Simulation summary

Calculations on trigonal Ta4ScC3F (space group P-3m1, no. 164) with r²SCAN yield a ρ of 11.67 g/cc, an energy relative to the most stable decomposition products of -24 meV per atom, an atomisation energy per atom of 7.91 eV/atom and a DOS at the Fermi level of 0.19 per eV per atom.

Calculations on orthorhombic Al4P3As (space group Amm2, no. 38) with GGA-PBEsol yield a m_h* (harmonic average over directions) of 0.320 m0.

With SevenNet-l3i5 (machine-learned potential), we obtain for Cu (space group Fm-3m) a G_VRH of 40.26 GPa, a polycrystalline Young's modulus (Hill) of 111.2 GPa, a C11 of 182.6 GPa, a C12 of 141.8 GPa, a C44 of 63.27 GPa and a ν_H of 0.381. Experiment gives it a shear modulus of 45.5 GPa (polycrystal, 291 K, worked, oscillation method), a Young's modulus of 120 GPa (hard drawn), a C11 of 168 GPa (single crystal, 300 K), a C12 of 123 GPa (fcc, single crystal, 298 K), a C44 of 75.3 GPa (fcc, single crystal, 298 K) and a Poisson's ratio of 0.33 (fcc, approximate).

Calculations on tetragonal CsO2 (space group I4/mmm) (+3% biaxial strain in the (110) plane, other dimensions held) with GGA-PBEsol yield a density of states within about 0.2 eV of the Fermi energy of 2.191 states/eV per atom, a ⟨v_F⟩ of 0.893 10⁵ m/s, an isotropically averaged Drude plasma energy of 1.748 eV, a mean ρ_0 × λ over crystal directions of 14.65 10⁻¹⁶ Ω m², an energy difference ΔE with respect to the unstrained lattice of 7.322 meV per atom and a ⟨σ_∥⟩ (tension positive) of 1.423 GPa.

Calculations on Y2SnSe5 (space group C2/m) with r²SCAN+rVV10 yield a ρ of 5.92 g/cc, an energy relative to the most stable decomposition products of 63 meV per atom, an atomisation energy per atom of 4.68 eV/atom and a DOS at the Fermi level of 0.14 per eV per atom.

Calculations on SrPd2Ge2 (space group I4/mmm) with GGA-PBEsol yield a bulk modulus B of 86 GPa.

With GFN1-xTB (tight binding), we obtain for Ti (space group P6/mmm) a lowest optical-branch frequency at the BZ center (negative for an imaginary mode) of -35.12 cm⁻¹.

Calculations on B2 CaCd (space group Pm-3m) with GGA-PBEsol yield a C44 of 32.75 GPa, an isotropically averaged Drude plasma energy of 6.148 eV, a mean ρ_0 × λ over crystal directions of 10.66 10⁻¹⁶ Ω m², a ν_H of 0.258, a longitudinal wave speed c_L in a polycrystal of 3.665 km s⁻¹ and an isotropic aggregate V_S of 2.093 km s⁻¹.